Computed values

According to r²SCAN, Na2Ga2S3Se [C2] has a cell volume of 377.7 Å³, a number of formula units Z of 2 and a volume per atom of 23.60 Å³.

At the SevenNet-l3i5 (machine-learned potential) level, the vanadium cobalt platinum silicide VCo₂PtSi₂ [P2₁/m] shows a unit cell volume of 147.7 Å³, a number of formula units Z of 2 and a volume per atom of 12.31 Å³.

At the HSE06 level, the titanium molybdenum nitride TiMoN₂ [P6₃/mmc] shows a cell volume V of 76.32 Å³, a number of formula units Z of 2 and a volume per atom of 9.540 Å³.

At the PBEsol level, the lanthanum palladium gallium silicide LaPdGa₂Si [Imm2] shows a unit cell volume of 184.8 Å³ and a number of formula units Z of 2.

At the PBEsol level, intermetallic MoRh₂Al [P4/mmm] shows a unit cell volume of 54.79 Å³ and a number of formula units Z of 1.

At the r²SCAN+rVV10 level, the rubidium nickel tin sulfide RbNiSnS₃ [P2₁/m] shows a unit cell volume of 290.3 Å³ and a number of atoms in the cell of 12.

At the PBE level, the iron nickel boride Fe₂NiB₃ [Cmcm] shows a cell volume (24 atoms) of 190.5 Å³ and a volume per atom of 7.936 Å³.

According to r²SCANh, Mg₃₂SiC₁₅ [Im3̄m] has a volume of the unit cell of 1314 Å³ and a number of formula units Z of 2.

According to HSE06, the zinc aluminum oxide Zn₃Al₄O₉ [R3m] has a conventional cell volume (hexagonal axes) of 479.5 Å³, a number of atoms in the cell of 48 and a volume per atom of 9.990 Å³.

At the r²SCAN level, the zinc molybdenum nitride Zn₃Mo₂N₄ [P31m] shows a unit-cell volume of 317.2 Å³, a number of formula units Z of 3 and a volume per atom of 11.75 Å³.

At the OFR2 level, the scandium silver silicide Sc₅Ag₄Si [P4/mmm] shows a cell volume of 191.5 Å³, a number of atoms in the cell of 10 and a volume per atom of 19.15 Å³.

According to r²SCAN+rVV10, PbVAsO₆ [P312] has a volume of the unit cell of 113.2 Å³ and a number of atoms in the cell of 9.

According to r²SCAN+D3(BJ), POI₃ [Pmn2₁] has a conventional cell volume of 376.3 Å³ and a number of atoms in the cell of 10.

At the revPBE level, Heusler Co₂TiSn shows a cell volume (16 atoms) of 230.1 Å³ and a volume per atom of 14.38 Å³.

According to SevenNet-0+D3(BJ) (machine-learned potential), LiAg₃TiSe₂S₂ [Cmm2] has a cell volume of 419.6 Å³ and a number of formula units Z of 2.

At the PET-OMAD-S (machine-learned potential) level, RbCd₂AsTe [I4̄m2] shows a unit cell volume (10 atoms) of 362.5 Å³.

At the r²SCAN level, the gallium aluminum fluoride GaAlF₄ [Cmcm] shows a volume of the conventional unit cell of 349.0 Å³, a number of formula units Z of 4 and a volume per atom of 14.54 Å³.

At the r²SCAN+D3(BJ)-ATM level, TaW₄S₈Se₂ [Cm] shows a cell volume (30 atoms) of 568.0 Å³ and a volume per atom of 18.93 Å³.

According to r²SCAN, ErNi4As2 [P42/mnm] has a unit cell volume of 191.4 Å³, a number of atoms in the cell of 14 and a volume per atom of 13.67 Å³.

According to r²SCAN+rVV10, the strontium zinc nitride Sr₂ZnN₂ [I4/mmm] has a unit cell volume (10 atoms) of 187.3 Å³.

According to SevenNet-l3i5 (machine-learned potential), KB₁₂Si [P4/mmm] has a unit-cell volume (14 atoms) of 145.4 Å³.

At the r²SCAN+D3(BJ) level, NbTe2IBr [P-1] shows a cell volume V of 310.0 Å³ and a number of formula units Z of 2.

At the r²SCAN+rVV10 level, hexagonal Y(OH)3 [P63/m] shows a cell volume (14 atoms) of 118.7 Å³.

At the rev-vdW-DF2 level, Sn₃SSe₅ [P31m] shows a cell volume of 231.6 Å³, a number of atoms in the cell of 9 and a volume per atom of 25.74 Å³.

At the MACE-MPA-0 (machine-learned potential) level, intermetallic Pd₇Au₅ [C2/m] shows a conventional cell volume of 398.4 Å³, a number of formula units Z of 2 and a volume per atom of 16.60 Å³.

At the WC level, the strontium zirconium titanium oxide Sr₂ZrTiO₆ [Fm3̄m] shows a unit-cell volume (40 atoms) of 515.6 Å³.

At the HSE12s level, TaN [P63/mmc] shows a unit cell volume of 41.71 Å³, a number of formula units Z of 2 and a volume per atom of 10.43 Å³.

According to r²SCAN+D3(BJ)-ATM, the sodium iridium sulfide NaIrS₂ [P3̄m1] has a conventional cell volume (Z = 1) of 70.75 Å³.

At the r²SCAN level, La2BiInO7 [Imma] shows a volume of the conventional unit cell of 651.2 Å³ and a number of atoms in the cell of 44.

At the PBE+D3(BJ) level, WReS₂Se₂ [P6̄m2] shows a cell volume of 109.0 Å³, a number of formula units Z of 1 and a volume per atom of 18.16 Å³.

At the PBE level, Ta2MnSi6 [C222] shows a cell volume V of 248.2 Å³ and a number of formula units Z of 2.

According to r²SCAN+SOC, the cesium gallium fluoride Cs₂GaF₅ [P4/mmm] has a conventional cell volume (8 atoms) of 172.4 Å³.